Calculated properties

With r2SCAN with spin–orbit coupling, we obtain for p-type carriers in BiB2O4F (P32) (remark: The holes are so heavy that they may hop rather than move in bands, which the calculation assumes) a Seebeck coefficient S at T = 600 K and doping concentration 1e+18 cm⁻³ of 828 μV K⁻¹, a Seebeck coefficient S at T = 600 K and doping concentration 1e+19 cm⁻³ of 630 μV K⁻¹, a Seebeck coefficient S at T = 600 K and doping concentration 1e+20 cm⁻³ of 431 μV K⁻¹ and a Seebeck coefficient S at T = 600 K and doping concentration 1e+21 cm⁻³ of 232 μV K⁻¹. With r2SCAN with spin–orbit coupling, we obtain for p-type carriers in Nb2Rh2InSb (I-42d) (remark: The undoped crystal's own electrons and holes change the coefficient by 10 μV/K or more up to 10¹⁸ per cm³ at 600 K and up to 10¹⁹ at 900 K, and the second set's often at heavier doping and lower temperature too. Those values hang on the gap, and on giving electrons and holes the same relaxation time. HSE06 gives these bands a gap of 0.82 eV) a Seebeck coefficient S at T = 600 K and doping concentration 1e+18 cm⁻³ of 342 μV K⁻¹, a Seebeck coefficient S at T = 600 K and doping concentration 1e+19 cm⁻³ of 338 μV K⁻¹, a Seebeck coefficient S at T = 600 K and doping concentration 1e+20 cm⁻³ of 174 μV K⁻¹ and a Seebeck coefficient S at T = 600 K and doping concentration 1e+21 cm⁻³ of 67 μV K⁻¹.